Task: estimate the r2SCAN meta-GGA result for KNaPtO2 (No. 59).
Answer: theoretical density 6.19 g/cc, signed distance to the hull of all other phases (positive above) 35 meV atom⁻¹ and cohesive energy of the solid 3.85 eV atom⁻¹

Q: What does r2SCAN+rVV10 give for Fe4CoNiPd2Al8 (P4/mmm)?
A: The theoretical density is 6.38 g/cc, the signed distance to the hull of all other phases (positive above) is 30 meV atom⁻¹ and the total DOS at the Fermi energy is 0.27 per eV per atom.

Task: estimate the r2SCAN meta-GGA result for NbW4PtAl2 (No. 6).
Answer: theoretical density 14.28 g/cc, mean nearest-neighbor separation 2.547 Å, a-axis length 4.914 Å, b 5.004 Å, lattice parameter c 5.094 Å and lattice angle β of the conventional cell 90.10 degrees

Q: What does r2SCAN meta-GGA give for Y2Si4CN6 (No. 14)?
A: The theoretical density is 4.23 g/cc, the signed distance to the hull of all other phases (positive above) is -35 meV atom⁻¹ and the cohesive energy of the solid is 6.28 eV atom⁻¹.
In experiments on it, the density is 4.23 g/cm³ (X-ray density).

Q: What does r2SCAN meta-GGA give for YNi2B2C (I4/mmm)?
A: The theoretical density is 6.18 g/cc, the cohesive energy of the solid is 6.13 eV atom⁻¹ and the total DOS at the Fermi energy is 0.545 per eV per atom.

Task: estimate the r2SCAN+rVV10 result for SbNS2Cl6 (No. 71).
Answer: theoretical density 2.72 g/cc

Task: estimate the r2SCAN+rVV10 result for amorphous Sb0.45S0.36Ge0.19 (remark: a learned potential made the glass).
Answer: mass per unit volume 4.70 g/cc

Q: What does r2SCAN+U give for CuFeSc2O5 (No. 194)?
A: The theoretical density is 4.45 g/cc and the signed distance to the hull of all other phases (positive above) is 28 meV atom⁻¹.

Task: estimate the r2SCAN meta-GGA result for orthorhombic LaBO3.
Answer: theoretical density 5.30 g/cc, signed distance to the hull of all other phases (positive above) -69 meV atom⁻¹ and cohesive energy of the solid 7.07 eV atom⁻¹
In experiments on LaBO3 (high-temperature monoclinic, P21/m), the density is 5.06 g/cm³ (directly measured density).

Task: estimate the r2SCAN meta-GGA result for Y2ScTiO6 (No. 148).
Answer: theoretical density 4.949 g/cc, mean nearest-neighbor separation 2.079 Å, a-axis length 5.635 Å, lattice parameter c 13.42 Å and avg. NN distance at the Ti site (6 neighbors) 2.035 Å

Q: What does r2SCAN meta-GGA give for Lu2Zr2O7 (No. 12) (remark: elastically unstable)?
A: The theoretical density is 6.17 g/cc.

Q: What does a learned potential give for amorphous Te0.51As0.25Se0.24?
A: The mass per unit volume is 5.158 g/cc, the atomic density (N) is 30.23 atoms/nm³ and the mean coordination number ⟨r⟩ is 2.38.

Task: estimate the r2SCAN meta-GGA result for ScHfN2 (No. 166).
Answer: theoretical density 9.10 g/cc, signed distance to the hull of all other phases (positive above) -3 meV atom⁻¹, cohesive energy of the solid 7.10 eV atom⁻¹ and total DOS at the Fermi energy 0.22 per eV per atom

Task: estimate the a learned potential result for amorphous Mg0.55Si0.38Ti0.07O1.45.
Answer: mass per unit volume 2.800 g/cc, atomic density (N) 81.655 atoms/nm³ and ⟨CN_cation⟩ 4.568

Task: estimate the DFT (PBEsol) result for MgIrLi2 (No. 123).
Answer: theoretical density 6.514 g/cc, mean nearest-neighbor separation 2.663 Å, a-axis length 3.766 Å and shortest distance between iridium and a neighbouring atom 2.663 Å

Q: What does r2SCAN+rVV10 give for SnGeS3 (No. 14)?
A: The theoretical density is 3.90 g/cc, the signed distance to the hull of all other phases (positive above) is -5 meV atom⁻¹ and the cohesive energy of the solid is 3.80 eV atom⁻¹.
In experiments on it, the density is 3.879 g/cm³ (monoclinic, calculated from X-ray cell).